DFT-HSE06 gives the Ga 2p3/2 level in chalcopyrite copper thiogallate a binding energy with respect to the top of the valence band of 1114.26 eV.

DFT-r2SCAN predicts that Ca2Pt4CuGa3 [P-4m2] has a spectral width of the hyperbolic regime of 0.00 eV and an interband ε2 averaged over 800–2500 nm of 44.

r2SCAN with HSE06 band edges predicts that the Ag_In defect in silver indium disulfide (AgInS2) [R-3m] (at the chemical potential limit most favorable to the defect) (remark: further charges may be stable) has a defect formation energy at mid-gap of 1.19 eV.

SevenNet-0 (machine-learned potential) predicts that copper germanium sulphide (Cu2GeS3) [Cmc2_1] has a lowest zone-center optical phonon frequency (negative if imaginary) of 57.70 cm⁻¹.

DFT-r2SCAN predicts that NaAuGe [Imm2] has an Au-5d N(EF) per eV per Au atom of 0.094, a Ge-4s N(EF) per eV per Ge atom of 0.051 and a Ge-4p N(EF) per eV per Ge atom of 0.52.

DFT-r2SCAN predicts that Pb2GeO6 [P321] has a formation energy of -1.25 eV/atom.

r2SCAN + SOC predicts that K2Pd(SCN)4 [P2_1/c] has a spin splitting ΔEVB of 0.00 meV, a VB spin-splitting coefficient α of 0.00 eV Å, a magnitude of the conduction-band spin splitting of 0.00 meV and a spin-splitting coefficient α for conduction electrons of 0.00 eV Å.

r2SCAN+rVV10 predicts that Ag2CdP2S6 [C2/c] has an average QTAIM charge of Ag of 0.42 e, an average QTAIM charge of Cd of 1.02 e, an average QTAIM charge of P of 1.26 e and an average QTAIM charge of S of -0.73 e.